DFT results

As1 Ga2 Ti6 (space group P-62m)
functional: AM05
remark: doubtful: it includes the strain energy of another functional's geometry
formation energy: -0.60 eV per atom

Sb3 Y1 Zn3 (space group P6₃/mmc)
functional: r2SCAN+rVV10 shifted to the HSE06 gap
refractive index at long wavelengths: 4.04
electronic permittivity: 16.3
refractive index at 589 nm: 4.99
birefringence at long wavelengths: 0.132
birefringence at 589 nm: 0.250
onset of direct absorption at 1 per μm: 1.06 eV

Ca1 Cs2 O6 Te2 (space group R-3m)
functional: r²SCAN
field gradient Vzz (Cs): -5.61 ×10²¹ V/m²
field gradient's asymmetry (Cs): 0.00
quadrupole coupling size (Cs): 0.465 MHz
highest NQR line (Cs): 0.100 MHz
field gradient Vzz (Ca): -0.98 ×10²¹ V/m²
field gradient's asymmetry (Ca): 0.00

Nb1 Pd15 Sn4 (space group P4/mmm), 119Sn Mössbauer spectrum
functional: r²SCAN
mean isomer shift against CaSnO3 or SnO2: 1.68 mm/s